compound	symmetry	theory	result
Fe4NiPd2Au	P4/mmm	r²SCAN	unit cell volume 107.4 Å³; number of formula units Z 1
Ba$_{15}$LaAcSn$_{15}$O$_{48}$	#146	B3LYP	unit-cell volume (hexagonal axes, Z = 3) 3564 Å³
silicon diselenide	#43	PBE	conventional cell volume (Z = 8) 660.0 Å³
LiScHfCoCu$_2$Al$_3$	#6	r²SCAN	cell volume V 136.7 Å³; number of atoms in the cell 9
Y$_5$SnSe$_4$	#87	r²SCAN+rVV10	unit-cell volume 500.4 Å³; number of formula units Z 2
InGaSb2	P3m1	r²SCAN	volume of the conventional unit cell 128.2 Å³; number of formula units Z 1
Zn$_5$S$_2$SeTe$_2$	#8	PBEsol+D3(BJ)	cell volume 457.7 Å³; number of atoms in the cell 20
Mg4IrCu	P4/mmm	PET-OMat-S (machine-learned potential)	unit cell volume 103.5 Å³; number of atoms in the cell 6; volume per atom 17.25 Å³
CaFeF$_5$	#14	r²SCAN+U	unit cell volume (28 atoms) 397.6 Å³
HfTi$_2$O$_6$	#12	r²SCANh	unit cell volume (18 atoms) 212.2 Å³
hafnium tetrachloride	#13	PET-OMat-S+D3(BJ) (machine-learned potential)	unit-cell volume 274.0 Å³; number of formula units Z 2
LaCd$_2$	#191	r²SCAN	unit cell volume 80.25 Å³; number of formula units Z 1